Computed values

Compound; Symmetry; System; Functional; Remark; Result
Cu5Zn6; Immm; neutral Zn-on-Cu antisite (site 2 of 3), 33-atom cell; r²SCAN; -; density of states within about 0.4 eV of the Fermi level 0.267 states/eV per atom
monoclinic CaTa2O6; #12; -; v2-sregTM; -; electron effective mass 1.23 m_e
monoclinic AgInHfTe3; #11; -; r2SCAN+rVV10; -; "field gradient Vzz (Hf) -9.19 ×10²¹ V/m²; field gradient's asymmetry (Hf) 0.21; quadrupole coupling size (Hf) 748 MHz; highest NQR line (Hf) 160 MHz"
tetragonal Na3UN3; #140; -; r²SCAN; -; bulk modulus 78 GPa
hexagonal V2P; #189; -; r²SCAN; -; "permittivity at 633 nm (ε1) -7.4; permittivity at 633 nm (ε2) 26"
NiZn15; P-6m2; -; r²SCAN; -; "mean Bader basin volume (Ni) 13.5 Å³; mean Bader basin volume (Zn) 13.6 Å³"
Sr3OS2; C2/c; -; r2SCAN shifted to the HSE06 gap; -; "refractive index at 589 nm (along c) 2.07; refractive index at 589 nm (along b) 2.09; refractive index at 589 nm (perpendicular to the bc plane) 2.09"
monoclinic Mg10Hg2B18O39; #8; -; r2SCAN+U, scaled to measurement; -; energy of Mn²⁺'s emission from r2SCAN+U 2.34 eV
orthorhombic ZrTi2Ru; #71; -; r²SCAN; -; "colour CIELAB (L*) 81; colour CIELAB (a*) -2; colour CIELAB (b*) 2; colour CIELAB (C*) 3"
cubic Li6HgI8; #225; -; r2SCAN+rVV10; -; "mean Bader charge (Li) 0.91 e; mean Bader charge (Hg) 0.53 e; mean Bader charge (I) -0.75 e"
tetragonal CuAl5Te8; #111; -; PBEsol, with HSE06's band energies; -; "weighted hole mobility, the mobility times the density-of-states mass to the power 3/2 49 cm²/(V s); hole mobility in the basal plane, where the crystal is tetragonal, trigonal or hexagonal 62 cm²/(V s)"
zinc blende Si0.5Ge0.5; -; +2.4% shear strain between [001] and [110]; Tersoff (force field); -; lowest optical phonon at the zone centre (negative if imaginary) 439.8 cm⁻¹
orthorhombic HfZrZn2In; #38; -; r²SCAN; -; "states at the Fermi level per eV per atom of its element (Hf 5d) 0.75; states at the Fermi level per eV per atom of its element (Zr 4d) 0.80; states at the Fermi level per eV per atom of its element (Zn 3d) 0.016; states at the Fermi level per eV per atom of its element (In 5s) 0.010; states at the Fermi level per eV per atom of its element (In 5p) 0.20"
monoclinic Y3RhAg; #12; -; r²SCAN; -; "reflectance (450 nm) 44 %; reflectance (550 nm) 48 %; reflectance (633 nm) 53 %; reflectance (650 nm) 55 %"
trigonal Mg3Sb2 (10-11)/SnSe (100) (Pnma); -; -; r2SCAN+rVV10 with HSE06 band edges; -; "valence offset (film less substrate) 0.891 eV; conduction offset (film less substrate) 0.426 eV"
monoclinic EuY2F8; #8; -; r2SCAN shifted to the HSE06 gap; -; "onset of direct absorption at 1 per μm 4.30 eV; computed onset above band gap 0.37 eV; onset of direct absorption at 10 per μm 11.39 eV; direct absorption at 589 nm 0.00 per μm; efficiency of an ideal solar cell 0.5 μm thick by direct absorption 0.0 %"
trigonal TlNiAsBr6; #149; -; r2SCAN+U+rVV10; -; "field gradient Vzz (Tl) -6.06 ×10²¹ V/m²; field gradient's asymmetry (Tl) 0.00; field gradient Vzz (Ni) 0.36 ×10²¹ V/m²; field gradient's asymmetry (Ni) 0.00; quadrupole coupling size (Ni) 1.41 MHz; highest NQR line (Ni) 0.707 MHz"
orthorhombic ZnSn2O2(PO4)2; #43; -; r2SCAN shifted to the HSE06 gap; -; "onset of direct absorption at 1 per μm 5.05 eV; computed onset above band gap 0.35 eV; onset of direct absorption at 10 per μm 6.21 eV; direct absorption at 589 nm 0.00 per μm; efficiency of an ideal solar cell 0.5 μm thick by direct absorption 0.0 %"
monoclinic Sr2SnIrO6; #14; -; r²SCAN; -; "electron density of states mass 6.9 m_e; effective density of conduction states at 300 K 4.5e+20 per cm³; distance to the next conduction band of its spin 0.00 eV; hole mass 3.6 m_e; hole density of states mass 7.6 m_e; effective density of valence states at 300 K 5.3e+20 per cm³"
orthorhombic Sr2Pd4CuGe3; #21; point defect Fe_Pd (site 2 of 3), 1 in 12; r²SCAN; -; "lattice constant a 6.116 Å; lattice constant b 6.179 Å; lattice constant c 10.21 Å; mean distance from the doped site to its 4 nearest neighbours 2.444 Å; change in volume per atom -0.654 %"
tetragonal ScRuIn; #107; Mössbauer hyperfine parameters of 99Ru; r²SCAN; -; "isomer shift against Ru metal (Ru) -0.48 mm/s; quadrupole coupling (Ru) -0.73 mm/s; field gradient Vzz (Ru) -9.48 ×10²¹ V/m²; field gradient's asymmetry (Ru) 0.00"
trigonal Pd2In3; #164; -; r²SCAN; -; "root-mean-square Fermi velocity 9.72 10⁵ m/s; plasma frequency along a 6.19 eV; plasma frequency along b 6.19 eV; plasma frequency along c 4.75 eV"
tetragonal LiReO2F4; #113; -; r2SCAN and r2SCAN+rVV10; signs depend on the cell's orientation; "ions' part of the Pockels coefficient (r41) 0.56 pm/V; ions' part of the Pockels coefficient (r63) 0.14 pm/V"
Ce4Rh4Si3; C2/c; -; r²SCAN; -; "states at the Fermi level per eV per atom of its element (Ce 5d) 0.39; states at the Fermi level per eV per atom of its element (Ce 4f) 1.43; states at the Fermi level per eV per atom of its element (Rh 4d) 0.25; states at the Fermi level per eV per atom of its element (Si 3p) 0.27"
hexagonal Ti2Sn; #194; at 4 GPa; HSE; -; lowest optical phonon at the zone centre (negative if imaginary) 98.53 cm⁻¹
B2 USb; -; point defect As_Sb, 1 in 16; PET-OMat-S (machine-learned potential); -; substitution energy -0.52 eV
trigonal SrZn2As2; #164; point defect C_As, in the growth that favours it most; r2SCAN with HSE06 band edges; -; formation energy with Fermi level in mid gap 2.41 eV
orthorhombic MgRuCuGa; #47; -; r²SCAN; -; "field gradient Vzz (Ga) -7.59 ×10²¹ V/m²; field gradient's asymmetry (Ga) 0.52; quadrupole coupling size (Ga) 31.4 MHz; highest NQR line (Ga) 16.4 MHz"
monoclinic Ba2ReO5(OH); #8; -; r²SCAN; -; "electrons per atom (filled shells, H 1s) 0.3; band centre from the valence band top (filled shells, H 1s) -5.20 eV"
tetragonal TbRu2Si2; #139; -; r²SCAN; -; "plasma energy 4.8 eV; root mean square Fermi speed 0.59 ×10⁶ m/s; states of both spins at Fermi level 0.41 per eV per atom; electron phonon coupling lambda 0.29; transport electron phonon coupling 0.31; phonon energy below which half of the transport coupling lies 16 meV"
orthorhombic Mg2CdSeS2; #36; -; r2SCAN + SOC; -; "valence split off energy 0.20 eV; valence spin splitting 1 meV; valence spin splitting coefficient α 0.10 eV Å; conduction spin splitting 0.00 meV"
rhombohedral Sc2PTe; #166; -; r²SCAN; -; "absorption of a small sphere in water (400 to 700 nm) 12 μm²/μm³; absorption of a small sphere in water (700 to 1350 nm) 9.5 μm²/μm³"